Ni3CuZn2 (P4/mmm) by r2SCAN -> energy above hull 25 meV/atom, cohesive energy 3.61 eV/atom, states at Fermi level 0.38 per eV per atom, unenhanced Sommerfeld coefficient 5.34 mJ/(mol K²), density 9.06 g/cm³
NiRhIr intermetallic (#44) by r2SCAN -> energy above hull 36 meV/atom, cohesive energy 5.72 eV/atom, states at Fermi level 1.27 per eV per atom, unenhanced Sommerfeld coefficient 8.97 mJ/(mol K²), density 15.22 g/cm³, formation energy with spin-orbit coupling 0.002 eV/atom
RbCuThS3 (Cmcm) by r²SCAN+rVV10 -> vibrational entropy (50 K) 31.2 J/(mol K), vibrational entropy (100 K) 81.6 J/(mol K), vibrational entropy (200 K) 161.4 J/(mol K), vibrational entropy (298 K) 215.4 J/(mol K), vibrational entropy (600 K) 316.2 J/(mol K), vibrational entropy (1000 K) 391.8 J/(mol K)
titanium niobium germanide (Ti₃Nb₃Ge₂) (#155) by r2SCAN -> energy above hull 95 meV/atom, cohesive energy 5.53 eV/atom, states at Fermi level 1.17 per eV per atom, unenhanced Sommerfeld coefficient 22.00 mJ/(mol K²), density 7.13 g/cm³
SrPtIn₂ intermetallic (#63) by r2SCAN -> energy above hull 0.0 meV/atom, cohesive energy 3.87 eV/atom, states at Fermi level 0.41 per eV per atom, unenhanced Sommerfeld coefficient 3.88 mJ/(mol K²), density 8.66 g/cm³, formation energy with spin-orbit coupling -0.787 eV/atom
bismuth copper tin sulfide (BiCuSnS₄) (#74) by r2SCAN -> energy above hull 57 meV/atom, cohesive energy 3.43 eV/atom, states at Fermi level 0.03 per eV per atom, unenhanced Sommerfeld coefficient 0.56 mJ/(mol K²), density 5.46 g/cm³, formation energy with spin-orbit coupling -0.339 eV/atom
NiAl3 with Sn on 3 of 24 Al sites by r2SCAN (remark: it fails the test of stability) -> volume change on forming from the elements -4.11 %, heat of formation -0.347 eV/atom, energy above competing phases 0.063 eV/atom
calcium mercury antimonide (Ca₂HgSb) (#38) by r²SCAN+rVV10 -> energy above hull 36 meV/atom, cohesive energy 2.92 eV/atom, states at Fermi level 0.22 per eV per atom, unenhanced Sommerfeld coefficient 2.08 mJ/(mol K²), density 5.80 g/cm³, formation energy with spin-orbit coupling -0.955 eV/atom
antifluorite Ir₂P by r2SCAN -> vibrational entropy (50 K) 9.3 J/(mol K), vibrational entropy (100 K) 29.7 J/(mol K), vibrational entropy (200 K) 65.7 J/(mol K), vibrational entropy (298 K) 91.5 J/(mol K), vibrational entropy (600 K) 141.0 J/(mol K), vibrational entropy (1000 K) 178.5 J/(mol K)
EuBi₃O₄Br₄ (#99) by r²SCAN+rVV10 -> energy above hull 3 meV/atom, cohesive energy 3.93 eV/atom, states at Fermi level 0.22 per eV per atom, unenhanced Sommerfeld coefficient 6.2 mJ/(mol K²), density 7.76 g/cm³, formation energy with spin-orbit coupling -1.542 eV/atom
Ba₂MgIr₂Ga intermetallic (#72) by r2SCAN -> energy above hull 66 meV/atom, cohesive energy 4.19 eV/atom, states at Fermi level 0.35 per eV per atom, unenhanced Sommerfeld coefficient 4.98 mJ/(mol K²), density 8.25 g/cm³, formation energy with spin-orbit coupling -0.348 eV/atom
strontium lanthanum titanium nitride (Sr₃LaTi₄N₈) (#35) by r²SCAN, harmonic, at constant volume -> harmonic heat capacity at 298 K by r2SCAN 314 J/(mol K)
amorphous Hf40Ba34La26 oxide by r²SCAN+rVV10 (remark: a learned potential made the glass) -> vibrational entropy at 300 K 3.15 k_B per atom, zero-point energy 53.5 meV/atom
Fe3Al2Pb (P-6m2) by PBEsol+DMFT -> electronic heat capacity coefficient γ 125.28 mJ/(mol K²)
Sr2BiGaSe5 (Cmc21) by r²SCAN+rVV10 -> isochoric heat capacity (50 K) 99.0 J/(mol K), isochoric heat capacity (100 K) 171.0 J/(mol K), isochoric heat capacity (200 K) 207.9 J/(mol K), isochoric heat capacity (298 K) 216.9 J/(mol K), isochoric heat capacity (600 K) 222.3 J/(mol K), isochoric heat capacity (1000 K) 224.1 J/(mol K)
tantalum carbide (Ta₆C₅) (#151) by r2SCAN -> energy above hull 0.0 meV/atom, cohesive energy 8.52 eV/atom, states at Fermi level 0.25 per eV per atom, unenhanced Sommerfeld coefficient 6.5 mJ/(mol K²), density 14.43 g/cm³, formation energy with spin-orbit coupling -0.713 eV/atom